When GaAl4N5 [I-4] is calculated with rMS-RPBEl, the unit-cell volume (20 atoms) is 216.5 Å³. When AuSbO4 [P21/m] is calculated with DFT (r2SCAN), the cell volume V (12 atoms) is 152.2 Å³.